| Compound | Space group | Functional | Remark | Magnetic moment per formula unit [μB] |
|---|---|---|---|---|
| Sm3Si6N11 | P4bm | r²SCAN | 4f moments left out | 0.00 |
| Na2ZrHg3 | P4/mmm | r²SCAN | - | 0.00 |
| Ti7W6O30 | P3 | r²SCAN | the magnetic order is undecided | 1.69 |
| Sr2CrFeO5 | Fmm2 | PBE+U | - | 0.00 |
| Sc4MnAl3 | P4/mmm | GGA-PBEsol | another spin order may be lower | 0.85 |
| AgAu3Sn | P2_13 | r²SCAN | - | 0.00 |
| LuAsO3 | R3m | r2SCAN+rVV10 | - | 0.00 |
| tetragonal barium yttrium tantalate | - | r2SCAN0 | - | 0.00 |
| Ti5GaSi2 | I4/mcm | r²SCAN | - | 0.00 |
| Mg4Sb2Te | I-42d | r2SCAN+rVV10 | - | 0.00 |
| Cr4Zn2CAs | P-3m1 | AM05 | - | 0.00 |
| KInSe2 | Fdd2 | HSE06+D3 | - | 0.00 |